Computed values

With PBE0, we obtain for In3AlP2As2 (space group P3m1) a unit cell volume (8 atoms) of 204.6 Å³.

With PET-MAD-S 1.6 (machine-learned potential), we obtain for NbPt3 (space group P4/mmm) a volume of the unit cell of 63.53 Å³ and a number of formula units Z of 1.

With AM05, we obtain for Ti2Au (space group I4/mmm) a cell volume V (6 atoms) of 99.10 Å³.

With r2SCAN+D3(BJ), we obtain for C2H12B2N2 (space group P21/c) a unit cell volume (36 atoms) of 257.6 Å³ and a volume per atom of 7.154 Å³.

Calculations on Ru3Os6Ga3Al3GeSi8 (space group P-1) with r2SCAN yield a unit cell volume (Z = 2) of 684.5 Å³.

Calculations on RaPoO3 (space group P21/m) with r2SCAN+rVV10 yield a unit cell volume of 199.5 Å³ and a number of formula units Z of 2.

With r2SCAN, we obtain for Li2Ba2MnO4F3 (space group P-421m) a unit cell volume (24 atoms) of 360.7 Å³.

With LDA, we obtain for TiTaNb2 (space group Pmmm) a unit cell volume (Z = 1) of 67.10 Å³.

Calculations on AgInTe2 (space group Amm2) with SevenNet-l3i5 (machine-learned potential) yield a unit cell volume (Z = 8) of 1128 Å³.

Calculations on TaNb2S3Se3 (space group P3m1) with r2SCAN+D3(BJ) yield a unit-cell volume (9 atoms) of 185.5 Å³.

Calculations on B2 TlCl with PET-OMat (a learned potential that was trained on PBE), at its own relaxed structure and not DFT's yield a cell volume of 59.20 Å³ and a number of formula units Z of 1.

Calculations on Al2SnS (space group I-42d) with PET-MAD-S 1.6 (machine-learned potential) yield a volume of the unit cell of 394.2 Å³ and a number of formula units Z of 4.

Calculations on CaCu2O3 (space group Pmmn) with r2SCAN yield a volume of the unit cell (12 atoms) of 146.5 Å³ and a volume per atom of 12.20 Å³.

Calculations on Hf2Se3Te (space group P-3m1) with LDA yield a cell volume V of 295.3 Å³, a number of formula units Z of 2 and a volume per atom of 24.61 Å³.

Calculations on Zn2SeTe (space group P3m1) with PBE+D3(BJ) yield a unit cell volume of 101.2 Å³ and a number of formula units Z of 1.

Calculations on BiSeCl (space group Pmmn) with SevenNet-l3i5+D3(BJ) (machine-learned potential) yield a unit cell volume of 175.4 Å³ and a number of formula units Z of 2.